Simulation summary

| crystal | space group | theory | remark | result |
|---|---|---|---|---|
| CaSr3S3O | P4/mmm, No. 123 | rSCAN | - | unit cell volume (8 atoms) 195.5 Å³ |
| Ti | P6/mmm, No. 191 | PET-OMAD-S (machine-learned potential) | - | unit cell volume (3 atoms) 49.36 Å³ |
| Pd2Ti | I4/mmm, No. 139 | EAM (force field) | doubtful: it relaxed to a cell whose proportions differ from the given one's by over 8% | unit cell volume 97.61 Å³; number of atoms in the cell 6; volume per atom 16.27 Å³ |
| Fe3NiN | Pm-3m | CHGNet 0.3.0 (machine-learned potential) | - | unit cell volume 52.76 Å³; number of formula units Z 1; volume per atom 10.55 Å³ |
| Zn9Pd2Sc3 | Immm, No. 71 | DFT-r2SCAN | - | unit cell volume (Z = 2) 450.0 Å³ |
| YBi2O4I | P4/mmm | r2SCAN+rVV10 | - | unit cell volume (8 atoms) 145.4 Å³ |
| CoSr2O4 | I4/mmm, No. 139 | DFT-r2SCAN | - | unit cell volume (Z = 2) 178.6 Å³ |
| Re2Al | I4/mmm | vdW-DF2 | - | unit cell volume 91.56 Å³; number of formula units Z 2; volume per atom 15.26 Å³ |
| Ti2ZrC3 | Immm, No. 71 | PET-OMAD-S (machine-learned potential) | - | unit cell volume (Z = 2) 130.9 Å³ |
| Sr4OSe3 | R-3m | DFT-PBEsol | - | unit cell volume (hexagonal axes, Z = 3) 625.2 Å³ |
| Ti2O | P42/mnm, No. 136 | DFT-r2SCAN | - | unit cell volume (Z = 2) 73.32 Å³; volume per atom 12.22 Å³ |
| Mg3ZnO4 | P3m1 | DFT (LDA) | - | unit cell volume 93.17 Å³; number of formula units Z 1 |
| WTiO5 | Amm2, No. 38 | DFT-PBEsol | - | unit cell volume (Z = 2) 180.2 Å³ |
| Fe2Ba2As4O11 | I4/mcm, No. 140 | r2SCAN+U | - | unit cell volume (76 atoms) 1227 Å³; volume per atom 16.14 Å³ |
| Zr2AsF2 | P-3m1 | r2SCAN+rVV10 | - | unit cell volume (Z = 1) 79.60 Å³ |
| InGa2Ca2 | Immm, No. 71 | PET-MAD-S 1.6 (machine-learned potential) | - | unit cell volume 250.4 Å³; number of atoms in the cell 10 |
| HgKSb | P63mc, No. 186 | DFT-r2SCAN | - | unit cell volume 238.0 Å³; number of atoms in the cell 6; volume per atom 39.66 Å³ |
| AuCuRb2O4 | Amm2, No. 38 | DFT-PBEsol | - | unit cell volume (Z = 2) 328.4 Å³ |
| V3Sr5O13 | P-3, No. 147 | DFT-r2SCAN | - | unit cell volume (Z = 2) 638.4 Å³; volume per atom 15.20 Å³ |
| HfZr3P3O | Immm | MACE-MPA-0 (machine-learned potential) | - | unit cell volume (32 atoms) 537.6 Å³ |
| PtCo2 | P-3m1, No. 164 | rMS-RPBEl | - | unit cell volume (Z = 1) 37.36 Å³; volume per atom 12.45 Å³ |
| CuPt-ordered In2SbAs | R3m, No. 160 | WC | - | unit cell volume (hexagonal axes) 383.6 Å³; number of formula units Z 3 |
| ordered Hg0.25Mg0.75S0.75Se0.25 | P3m1, No. 156 | SevenNet-0 (machine-learned potential) | - | unit cell volume 198.8 Å³; number of atoms in the cell 8; volume per atom 24.85 Å³ |
| AlTlCu2SeS3 | P1, No. 1 | DFT-r2SCAN | - | unit cell volume (8 atoms) 168.2 Å³ |